* Cmcm HfGe2(010) on Fm-3m ZrO2(110): r²SCAN+rVV10 (remark: this method failed a lab check: work of separation) work of separation per unit area 1.62 J/m²
* PtSr4N (space group C2/c, #15): DFT-r2SCAN elastic constant C46 2.0 GPa